Compound; Symmetry; Functional; Result
RhMo₃V₄; P4/mmm, No. 123; LDA; "cell volume 108.5 Å³; number of atoms in the cell 8"
Fe7Co4Pd3; P4/mmm; PET-OMat-S (machine-learned potential); cell volume (Z = 1) 175.1 Å³
CaMg6Lu; P-6m2; BEEF-vdW; cell volume (8 atoms) 204.8 Å³
NiReS4; Cmmm; r²SCAN; "cell volume 204.3 Å³; number of formula units Z 2; volume per atom 17.02 Å³"